orthorhombic NiSi2 (nickel disilicide) in Cmce
functional: r²SCAN
conventional cell volume (24 atoms): 303.1 Å³

monoclinic Sn4HfS10 in C2/m
functional: MACE-MPA-0+D3(BJ) (machine-learned potential)
cell volume: 663.5 Å³
number of atoms in the cell: 30
volume per atom: 22.12 Å³